crystal & symmetry & case & method & result \\
\hline
tetragonal MgGeAs₂ & I4̄2d, #122 & at 1.5 gigapascals & MS-B86bl & V/N 24.6 Å³/atom \\
Ag3BiSe4 & C2/m & - & DFT-r2SCAN & dω/dP of the highest-frequency phonon -0.5 cm-1/GPa; mode Grüneisen parameter of the highest-frequency phonon -0.12; minimum mode Grüneisen parameter γ_min (ω ≥ 50 cm-1) -1.4; B 50 GPa \\
cubic Cu₄NiZr & F4̄3m, #216 & - & PET-OMat-S (machine-learned potential) & lowest zone-centre optic mode frequency (negative when imaginary) 83.70 1/cm \\
monoclinic Pt₄Pd₅ & C2/m, #12 & constrained to the Pd₅Au₄ lattice & DFT-PBEsol & computed electronic band gap 0.00 eV \\
trigonal SrTlRbCl₆ & P3̄1c, #163 & - & DFT-HSE06 & computed electronic band gap 3.91 eV \\
monoclinic TiAg₂O₃ & C2/c, #15 & - & DFT-r2SCAN & density 6.48 g cm⁻³ \\
rhombohedral Al₂ZnAu₄Y & R3̄m, #166 & - & DFT-r2SCAN & ħω_p 5.89 eV; r.m.s. Fermi speed 8.54 ×10⁵ m/s; interconnect figure of merit ρλ 12.6 ×10⁻¹⁶ Ω m²; minimum plasma frequency 4.63 eV; maximum plasma frequency 6.42 eV; product of resistivity and electron mean free path along the most favourable axis 10.9 ×10⁻¹⁶ Ω m² \\
SrPt2Al & R-3m & (01-12) surface, ending in Pt2Al over Sr & DFT-r2SCAN & γ_surf 1.22 J/m² \\